| Formula | Symmetry | System | Theory | Remark | Result |
|---|---|---|---|---|---|
| Ba3Ca2Si2N6 | C2/c | holes | HSE06 + SOC | - | thermopower S with 1e+18 carriers/cm³ at 900 K 733 uV/K; thermopower S with 1e+19 carriers/cm³ at 900 K 535 uV/K; thermopower S with 1e+20 carriers/cm³ at 900 K 338 uV/K; thermopower S with 1e+21 carriers/cm³ at 900 K 152 uV/K |
| NOS2Y3 | C2/m, #12 | n-type carriers | HSE06 + SOC | - | thermopower S with 1e+18 carriers/cm³ at 900 K -686 uV/K; thermopower S with 1e+19 carriers/cm³ at 900 K -488 uV/K; thermopower S with 1e+20 carriers/cm³ at 900 K -291 uV/K; thermopower S with 1e+21 carriers/cm³ at 900 K -117 uV/K |
| Ba2MoO6Zn | Fm-3m, #225 | holes | HSE06 + SOC | - | thermopower S with 1e+18 carriers/cm³ at 900 K 890 uV/K; thermopower S with 1e+19 carriers/cm³ at 900 K 692 uV/K; thermopower S with 1e+20 carriers/cm³ at 900 K 493 uV/K; thermopower S with 1e+21 carriers/cm³ at 900 K 295 uV/K |
| Ba5Bi2OSe | P4/mmm, #123 | holes | r²SCAN + SOC | The undoped crystal's own electrons and holes change the coefficient by 10 μV/K or more up to 10¹⁸ per cm³ at 600 K and up to 10¹⁹ at 900 K, and the second set's often at heavier doping and lower temperature too. Those values hang on the gap, and on giving electrons and holes the same relaxation time. r2SCAN usually makes a gap too narrow. HSE06 gives these bands a gap of 0.44 eV | thermopower S with 1e+18 carriers/cm³ at 900 K 89 uV/K; thermopower S with 1e+19 carriers/cm³ at 900 K 202 uV/K; thermopower S with 1e+20 carriers/cm³ at 900 K 104 uV/K |
| Ca5Te4Se | Immm | holes | HSE06 + SOC | - | thermopower S with 1e+18 carriers/cm³ at 900 K 584 uV/K; thermopower S with 1e+19 carriers/cm³ at 900 K 387 uV/K; thermopower S with 1e+20 carriers/cm³ at 900 K 204 uV/K; thermopower S with 1e+21 carriers/cm³ at 900 K 63 uV/K |
| Lu2MoO6 | C2/c | holes | HSE06 + SOC | - | thermopower S with 1e+18 carriers/cm³ at 900 K 707 uV/K; thermopower S with 1e+19 carriers/cm³ at 900 K 508 uV/K; thermopower S with 1e+20 carriers/cm³ at 900 K 309 uV/K; thermopower S with 1e+21 carriers/cm³ at 900 K 105 uV/K |
| Ag2In2SiSe6 | Cc | holes | HSE06 + SOC | - | thermopower S with 1e+18 carriers/cm³ at 900 K 717 uV/K; thermopower S with 1e+19 carriers/cm³ at 900 K 520 uV/K; thermopower S with 1e+20 carriers/cm³ at 900 K 326 uV/K; thermopower S with 1e+21 carriers/cm³ at 900 K 152 uV/K |
| tetragonal AuCl3Cs perovskite | - | n-type carriers | r²SCAN + SOC | The undoped crystal's own electrons and holes change the coefficient by 10 μV/K or more up to 10¹⁸ per cm³ at 600 K and up to 10¹⁹ at 900 K, and the second set's often at heavier doping and lower temperature too. Those values hang on the gap, and on giving electrons and holes the same relaxation time. r2SCAN usually makes a gap too narrow. HSE06 gives these bands a gap of 0.94 eV | thermopower S with 1e+18 carriers/cm³ at 900 K -70 uV/K; thermopower S with 1e+19 carriers/cm³ at 900 K -252 uV/K; thermopower S with 1e+20 carriers/cm³ at 900 K -223 uV/K; thermopower S with 1e+21 carriers/cm³ at 900 K -59 uV/K |
| B2Mg3O6 | Pnnm, #58 | n-type carriers | r²SCAN + SOC | - | thermopower S with 1e+18 carriers/cm³ at 900 K -537 uV/K; thermopower S with 1e+19 carriers/cm³ at 900 K -340 uV/K; thermopower S with 1e+20 carriers/cm³ at 900 K -158 uV/K |
| Zn(OH)F | Pnma | electrons | HSE06 + SOC | - | thermopower S with 1e+18 carriers/cm³ at 900 K -523 uV/K; thermopower S with 1e+19 carriers/cm³ at 900 K -326 uV/K; thermopower S with 1e+20 carriers/cm³ at 900 K -146 uV/K |
| tetragonal scheelite BiO4V | - | holes | r²SCAN + SOC | - | thermopower S with 1e+18 carriers/cm³ at 900 K 794 uV/K; thermopower S with 1e+19 carriers/cm³ at 900 K 595 uV/K; thermopower S with 1e+20 carriers/cm³ at 900 K 397 uV/K; thermopower S with 1e+21 carriers/cm³ at 900 K 198 uV/K |
| AsBaS3 | P21/c, #14 | n-type carriers | r²SCAN + SOC | - | thermopower S with 1e+18 carriers/cm³ at 900 K -766 uV/K; thermopower S with 1e+19 carriers/cm³ at 900 K -567 uV/K; thermopower S with 1e+20 carriers/cm³ at 900 K -368 uV/K; thermopower S with 1e+21 carriers/cm³ at 900 K -164 uV/K |
| Ba2NbNdO6 | Fm-3m, #225 | n-type carriers | HSE06 | - | thermopower S with 1e+18 carriers/cm³ at 900 K -760 uV/K; thermopower S with 1e+19 carriers/cm³ at 900 K -562 uV/K; thermopower S with 1e+20 carriers/cm³ at 900 K -364 uV/K; thermopower S with 1e+21 carriers/cm³ at 900 K -167 uV/K |
| MgTlY | P-62m, #189 | holes | HSE06 + SOC | - | thermopower S with 1e+18 carriers/cm³ at 900 K -31 uV/K; thermopower S with 1e+19 carriers/cm³ at 900 K -30 uV/K; thermopower S with 1e+20 carriers/cm³ at 900 K -19 uV/K; thermopower S with 1e+21 carriers/cm³ at 900 K 54 uV/K |
| ZnWN2 | P63/mmc | electrons | HSE06 + SOC | - | thermopower S with 1e+18 carriers/cm³ at 900 K -601 uV/K; thermopower S with 1e+19 carriers/cm³ at 900 K -497 uV/K; thermopower S with 1e+20 carriers/cm³ at 900 K -302 uV/K; thermopower S with 1e+21 carriers/cm³ at 900 K -128 uV/K |
| Cd2MgS3 | Cmc21, #36 | holes | HSE06 + SOC | - | thermopower S with 1e+18 carriers/cm³ at 900 K 761 uV/K; thermopower S with 1e+19 carriers/cm³ at 900 K 563 uV/K; thermopower S with 1e+20 carriers/cm³ at 900 K 366 uV/K; thermopower S with 1e+21 carriers/cm³ at 900 K 179 uV/K |
| AuF6Sb | Fm-3m, #225 | n-type carriers | r²SCAN + SOC | The undoped crystal's own electrons and holes change the coefficient by 10 μV/K or more up to 10¹⁹ per cm³ at 600 K and up to 10¹⁹ at 900 K, and the second set's often at heavier doping and lower temperature too. Those values hang on the gap, and on giving electrons and holes the same relaxation time. r2SCAN usually makes a gap too narrow. HSE06 gives these bands a gap of 1.70 eV | thermopower S with 1e+18 carriers/cm³ at 900 K -215 uV/K; thermopower S with 1e+19 carriers/cm³ at 900 K -219 uV/K; thermopower S with 1e+20 carriers/cm³ at 900 K -161 uV/K |
| Sc4GeTe4 | C2/m | electrons | r²SCAN + SOC | The undoped crystal's own electrons and holes change the coefficient by 10 μV/K or more up to 10²⁰ per cm³ at 300 K, up to 10²¹ at 600 K and up to 10²¹ at 900 K, and the second set's often at heavier doping and lower temperature too. Those values hang on the overlap, and on giving electrons and holes the same relaxation time. r2SCAN can close a real gap. HSE06 gives these bands no gap | thermopower S with 1e+18 carriers/cm³ at 900 K -34 uV/K; thermopower S with 1e+19 carriers/cm³ at 900 K -35 uV/K; thermopower S with 1e+20 carriers/cm³ at 900 K -40 uV/K; thermopower S with 1e+21 carriers/cm³ at 900 K -49 uV/K |
| Ca3GaN3 | P63/m, #176 | holes | HSE06 + SOC | - | thermopower S with 1e+18 carriers/cm³ at 900 K 776 uV/K; thermopower S with 1e+19 carriers/cm³ at 900 K 577 uV/K; thermopower S with 1e+20 carriers/cm³ at 900 K 379 uV/K; thermopower S with 1e+21 carriers/cm³ at 900 K 185 uV/K |
| Ba6FGe2N | P21/c, #14 | holes | r²SCAN + SOC | The undoped crystal's own electrons and holes change the coefficient by 10 μV/K or more up to 10¹⁸ per cm³ at 600 K and up to 10¹⁹ at 900 K, and the second set's often at heavier doping and lower temperature too. Those values hang on the gap, and on giving electrons and holes the same relaxation time. r2SCAN usually makes a gap too narrow. HSE06 gives these bands a gap of 0.78 eV | thermopower S with 1e+18 carriers/cm³ at 900 K 27 uV/K; thermopower S with 1e+19 carriers/cm³ at 900 K 331 uV/K; thermopower S with 1e+20 carriers/cm³ at 900 K 345 uV/K; thermopower S with 1e+21 carriers/cm³ at 900 K 158 uV/K |
| CdMgSe2 | Cm, #8 | n-type carriers | HSE06 + SOC | - | thermopower S with 1e+18 carriers/cm³ at 900 K -413 uV/K; thermopower S with 1e+19 carriers/cm³ at 900 K -222 uV/K; thermopower S with 1e+20 carriers/cm³ at 900 K -78 uV/K |
| Cu2In2STe3 | C2, #5 | n-type carriers | r²SCAN + SOC | The undoped crystal's own electrons and holes change the coefficient by 10 μV/K or more up to 10¹⁸ per cm³ at 600 K and up to 10¹⁹ at 900 K, and the second set's often at heavier doping and lower temperature too. Those values hang on the gap, and on giving electrons and holes the same relaxation time. r2SCAN usually makes a gap too narrow. HSE06 gives these bands a gap of 0.85 eV | thermopower S with 1e+18 carriers/cm³ at 900 K -180 uV/K; thermopower S with 1e+19 carriers/cm³ at 900 K -201 uV/K; thermopower S with 1e+20 carriers/cm³ at 900 K -142 uV/K |
| α-BeO | - | holes | r²SCAN + SOC | - | thermopower S with 1e+18 carriers/cm³ at 900 K 821 uV/K; thermopower S with 1e+19 carriers/cm³ at 900 K 622 uV/K; thermopower S with 1e+20 carriers/cm³ at 900 K 425 uV/K; thermopower S with 1e+21 carriers/cm³ at 900 K 235 uV/K |
| PON | Cc | electrons | r²SCAN + SOC | - | thermopower S with 1e+18 carriers/cm³ at 900 K -665 uV/K; thermopower S with 1e+19 carriers/cm³ at 900 K -467 uV/K; thermopower S with 1e+20 carriers/cm³ at 900 K -275 uV/K; thermopower S with 1e+21 carriers/cm³ at 900 K -123 uV/K |
| CLa2N6Si4 | Pnma, #62 | holes | r²SCAN + SOC | - | thermopower S with 1e+18 carriers/cm³ at 900 K 726 uV/K; thermopower S with 1e+19 carriers/cm³ at 900 K 528 uV/K; thermopower S with 1e+20 carriers/cm³ at 900 K 331 uV/K; thermopower S with 1e+21 carriers/cm³ at 900 K 151 uV/K |
| Ca3SbAs | Pmmn | holes | HSE06 + SOC | - | thermopower S with 1e+18 carriers/cm³ at 900 K 599 uV/K; thermopower S with 1e+19 carriers/cm³ at 900 K 408 uV/K; thermopower S with 1e+20 carriers/cm³ at 900 K 219 uV/K; thermopower S with 1e+21 carriers/cm³ at 900 K 85 uV/K |
| AgAsO3 | C2/m, #12 | n-type carriers | r²SCAN + SOC | The undoped crystal's own electrons and holes change the coefficient by 10 μV/K or more up to 10¹⁸ per cm³ at 900 K, and the second set's often at heavier doping and lower temperature too. Those values hang on the gap, and on giving electrons and holes the same relaxation time. r2SCAN usually makes a gap too narrow. HSE06 gives these bands a gap of 1.97 eV | thermopower S with 1e+18 carriers/cm³ at 900 K -411 uV/K; thermopower S with 1e+19 carriers/cm³ at 900 K -286 uV/K; thermopower S with 1e+20 carriers/cm³ at 900 K -119 uV/K |
| AgS3Sn2Te | R-3m, #166 | n-type carriers | r²SCAN + SOC | The undoped crystal's own electrons and holes change the coefficient by 10 μV/K or more up to 10¹⁹ per cm³ at 300 K, up to 10²⁰ at 600 K and up to 10²⁰ at 900 K, and the second set's often at heavier doping and lower temperature too. Those values hang on the gap, and on giving electrons and holes the same relaxation time. r2SCAN usually makes a gap too narrow. HSE06 gives these bands a gap of 0.49 eV | thermopower S with 1e+18 carriers/cm³ at 900 K -53 uV/K; thermopower S with 1e+19 carriers/cm³ at 900 K -60 uV/K; thermopower S with 1e+20 carriers/cm³ at 900 K -115 uV/K; thermopower S with 1e+21 carriers/cm³ at 900 K -109 uV/K |
| BaSr2Ti2O7 | I4/mmm | electrons | HSE06 + SOC | - | thermopower S with 1e+18 carriers/cm³ at 900 K -649 uV/K; thermopower S with 1e+19 carriers/cm³ at 900 K -450 uV/K; thermopower S with 1e+20 carriers/cm³ at 900 K -254 uV/K; thermopower S with 1e+21 carriers/cm³ at 900 K -76 uV/K |
| Se4TeZn5 | R3m, #160 | n-type carriers | HSE06 + SOC | - | thermopower S with 1e+18 carriers/cm³ at 900 K -384 uV/K; thermopower S with 1e+19 carriers/cm³ at 900 K -197 uV/K; thermopower S with 1e+20 carriers/cm³ at 900 K -66 uV/K |
| InN4TaZn2 | Pmn21, #31 | holes | HSE06 + SOC | - | thermopower S with 1e+18 carriers/cm³ at 900 K 728 uV/K; thermopower S with 1e+19 carriers/cm³ at 900 K 530 uV/K; thermopower S with 1e+20 carriers/cm³ at 900 K 336 uV/K; thermopower S with 1e+21 carriers/cm³ at 900 K 167 uV/K |
| BaBi2Ca2 | P-3m1, #164 | n-type carriers | HSE06 + SOC | - | thermopower S with 1e+18 carriers/cm³ at 900 K -664 uV/K; thermopower S with 1e+19 carriers/cm³ at 900 K -473 uV/K; thermopower S with 1e+20 carriers/cm³ at 900 K -277 uV/K; thermopower S with 1e+21 carriers/cm³ at 900 K -101 uV/K |